compound	symmetry	theory	result
SrAg5F8	I-4m2	r2SCAN	linear pressure coefficient of E$_{g}$ -4.0 meV/GPa; theoretical band gap volume deformation potential 0.27 eV; theoretical logarithmic volume derivative of the minimum direct bandgap 0.16 eV; volume dependence of the magnetic moment, ∂ln m/∂ln V -0.01; bulk modulus (K) 68.0 GPa
stannite Cu2CdSnSe4	I-42m	r2SCAN	mean coefficient of linear thermal expansion at 1000 K 10.0 10⁻⁶/K; mean coefficient of linear thermal expansion at 1300 K 10.0 10⁻⁶/K